- K4Y3ScO8 (space group R-3m, no. 166): DFT-r2SCAN K 3p orbital occupancy per atom 6.0, centre of gravity of the occupied K 3p states with respect to the top of the valence band -12.23 eV, Y 4d orbital occupancy per atom 1.2, centre of gravity of the occupied Y 4d states with respect to the top of the valence band -1.67 eV, Sc 3d orbital occupancy per atom 1.2, centre of gravity of the occupied Sc 3d states with respect to the top of the valence band -1.55 eV
- La2CoZnSb (space group P4/mmm, no. 123): r²SCAN+rVV10 La 5d orbital occupancy per atom 2.3, EF-referenced center of mass of the occupied La 5d partial DOS -2.35 eV, La 4f orbital occupancy per atom 0.3, EF-referenced center of mass of the occupied La 4f partial DOS -1.35 eV, Co 3d orbital occupancy per atom 8.0, EF-referenced center of mass of the occupied Co 3d partial DOS -1.77 eV
- RbTl2LaCl6 (space group R3, no. 146): r²SCAN+rVV10 Rb 4p orbital occupancy per atom 6.0, centre of gravity of the occupied Rb 4p states with respect to the top of the valence band -8.81 eV, Tl 6s orbital occupancy per atom 2.0, centre of gravity of the occupied Tl 6s states with respect to the top of the valence band -2.74 eV, Tl 6p orbital occupancy per atom 0.7, La 5d orbital occupancy per atom 1.5
- Sc2Cu2Ga (space group P4/mbm): DFT-r2SCAN Sc 3d orbital occupancy per atom 1.9, EF-referenced center of mass of the occupied Sc 3d partial DOS -1.94 eV, Cu 3d orbital occupancy per atom 9.7, EF-referenced center of mass of the occupied Cu 3d partial DOS -3.60 eV, Ga 4s orbital occupancy per atom 1.3, EF-referenced center of mass of the occupied Ga 4s partial DOS -6.40 eV
- Ba5Mg2Sb5F (space group Cmcm, no. 63): r²SCAN+rVV10 Ba 5p orbital occupancy per atom 6.0, centre of gravity of the occupied Ba 5p states with respect to the top of the valence band -13.53 eV, Sb 5s orbital occupancy per atom 1.8, centre of gravity of the occupied Sb 5s states with respect to the top of the valence band -8.46 eV, Sb 5p orbital occupancy per atom 4.6, centre of gravity of the occupied Sb 5p states with respect to the top of the valence band -1.58 eV
- La6GeSb2S3 (space group C2/m, no. 12): r²SCAN+rVV10 La 5d orbital occupancy per atom 2.0, La 4f orbital occupancy per atom 0.2, EF-referenced center of mass of the occupied La 4f partial DOS -2.05 eV, Ge 4s orbital occupancy per atom 1.3, EF-referenced center of mass of the occupied Ge 4s partial DOS -7.53 eV, Ge 4p orbital occupancy per atom 3.0
- Ca3Mn2O6 (space group I4/mmm, no. 139): r²SCAN+U Mn 3d orbital occupancy per atom 5.0, centre of gravity of the occupied Mn 3d states with respect to the top of the valence band -3.93 eV, O 2p orbital occupancy per atom 5.2, centre of gravity of the occupied O 2p states with respect to the top of the valence band -3.09 eV
- BiCoF6 (space group P-1, no. 2): r²SCAN+U F 2p orbital occupancy per atom 5.6, centre of gravity of the occupied F 2p states with respect to the top of the valence band -2.87 eV
- CrRhPt2 (space group I4/mmm, no. 139): DFT-r2SCAN Cr 3d orbital occupancy per atom 4.9, EF-referenced center of mass of the occupied Cr 3d partial DOS -2.02 eV, Rh 4d orbital occupancy per atom 8.3, EF-referenced center of mass of the occupied Rh 4d partial DOS -2.64 eV, Pt 5d orbital occupancy per atom 8.9, EF-referenced center of mass of the occupied Pt 5d partial DOS -3.85 eV
- MgAg5Ga2 (space group I4/mmm): DFT-r2SCAN Ag 4d orbital occupancy per atom 9.8, EF-referenced center of mass of the occupied Ag 4d partial DOS -5.24 eV, Ga 4s orbital occupancy per atom 1.5, EF-referenced center of mass of the occupied Ga 4s partial DOS -6.35 eV, Ga 4p orbital occupancy per atom 2.7, EF-referenced center of mass of the occupied Ga 4p partial DOS -3.24 eV
- Sr2ScPt4Si3 (space group P-4m2, no. 115): DFT-r2SCAN Sc 3d orbital occupancy per atom 1.9, EF-referenced center of mass of the occupied Sc 3d partial DOS -2.72 eV, Pt 5d orbital occupancy per atom 9.1, EF-referenced center of mass of the occupied Pt 5d partial DOS -3.99 eV, Si 3p orbital occupancy per atom 3.1, EF-referenced center of mass of the occupied Si 3p partial DOS -3.66 eV
- YMg2Co (space group Cmcm, no. 63): DFT-r2SCAN Y 4d orbital occupancy per atom 2.6, EF-referenced center of mass of the occupied Y 4d partial DOS -1.57 eV, Co 3d orbital occupancy per atom 8.0, EF-referenced center of mass of the occupied Co 3d partial DOS -1.89 eV
- La2NiZn7 (space group P-4m2): DFT-r2SCAN La 5d orbital occupancy per atom 2.8, EF-referenced center of mass of the occupied La 5d partial DOS -2.00 eV, La 4f orbital occupancy per atom 0.2, EF-referenced center of mass of the occupied La 4f partial DOS -1.41 eV, Ni 3d orbital occupancy per atom 9.0, EF-referenced center of mass of the occupied Ni 3d partial DOS -1.52 eV
- BaZrSeS2 (space group P4/mmm, no. 123): r²SCAN+rVV10 Ba 5p orbital occupancy per atom 6.0, centre of gravity of the occupied Ba 5p states with respect to the top of the valence band -13.13 eV, Zr 4d orbital occupancy per atom 2.7, Se 4p orbital occupancy per atom 4.9, centre of gravity of the occupied Se 4p states with respect to the top of the valence band -2.30 eV, S 3p orbital occupancy per atom 4.9
- Ba2InGa2 (space group C2/c, no. 15): DFT-r2SCAN Ga 4s orbital occupancy per atom 1.4, EF-referenced center of mass of the occupied Ga 4s partial DOS -5.99 eV, Ga 4p orbital occupancy per atom 2.6, EF-referenced center of mass of the occupied Ga 4p partial DOS -1.94 eV
- LaRh3P (space group I4mm, no. 107): DFT-r2SCAN La 5d orbital occupancy per atom 2.1, EF-referenced center of mass of the occupied La 5d partial DOS -2.66 eV, La 4f orbital occupancy per atom 0.2, EF-referenced center of mass of the occupied La 4f partial DOS -1.67 eV, Rh 4d orbital occupancy per atom 8.3, EF-referenced center of mass of the occupied Rh 4d partial DOS -2.38 eV
- C6H6Br2O3 (space group C2/c, no. 15): r²SCAN+rVV10 Br 4p orbital occupancy per atom 5.0, centre of gravity of the occupied Br 4p states with respect to the top of the valence band -2.88 eV
- MoMnRh14 (space group P4/mmm): DFT-r2SCAN Mo 4d orbital occupancy per atom 5.0, EF-referenced center of mass of the occupied Mo 4d partial DOS -3.34 eV, Mn 3d orbital occupancy per atom 5.5, EF-referenced center of mass of the occupied Mn 3d partial DOS -2.82 eV, Rh 4d orbital occupancy per atom 8.2, EF-referenced center of mass of the occupied Rh 4d partial DOS -3.06 eV
- Y4Ga12Al (space group Im-3m): DFT-r2SCAN Al 3p orbital occupancy per atom 2.1, EF-referenced center of mass of the occupied Al 3p partial DOS -4.15 eV
- Ni2HfGeO6 (space group R3): r²SCAN+U Ge 4p orbital occupancy per atom 0.9, centre of gravity of the occupied Ge 4p states with respect to the top of the valence band -5.16 eV, O 2p orbital occupancy per atom 5.1, centre of gravity of the occupied O 2p states with respect to the top of the valence band -3.08 eV
- Tl3Mn2VSe6 (space group C2/m, no. 12): DFT-r2SCAN Tl 6s orbital occupancy per atom 1.8, EF-referenced center of mass of the occupied Tl 6s partial DOS -5.15 eV, Tl 6p orbital occupancy per atom 1.1, Mn 3d orbital occupancy per atom 5.3, EF-referenced center of mass of the occupied Mn 3d partial DOS -3.43 eV, V 3d orbital occupancy per atom 3.7
- CoPd12Sn3 (space group P4/mmm): DFT-r2SCAN Co 3d orbital occupancy per atom 7.5, EF-referenced center of mass of the occupied Co 3d partial DOS -2.82 eV, Pd 4d orbital occupancy per atom 9.4, EF-referenced center of mass of the occupied Pd 4d partial DOS -2.74 eV, Sn 5s orbital occupancy per atom 1.4, EF-referenced center of mass of the occupied Sn 5s partial DOS -7.60 eV
- Fr4O5Te (space group I4, no. 79): r²SCAN+rVV10 O 2p orbital occupancy per atom 5.2, centre of gravity of the occupied O 2p states with respect to the top of the valence band -1.76 eV, Te 5s orbital occupancy per atom 0.7, centre of gravity of the occupied Te 5s states with respect to the top of the valence band -8.84 eV, Te 5p orbital occupancy per atom 1.4, centre of gravity of the occupied Te 5p states with respect to the top of the valence band -4.36 eV
- MnCoB2 (space group Pmc2_1, no. 26): DFT-r2SCAN Mn 3d orbital occupancy per atom 5.8, EF-referenced center of mass of the occupied Mn 3d partial DOS -2.84 eV, Co 3d orbital occupancy per atom 7.8, EF-referenced center of mass of the occupied Co 3d partial DOS -2.35 eV, B 2p orbital occupancy per atom 2.7, EF-referenced center of mass of the occupied B 2p partial DOS -5.53 eV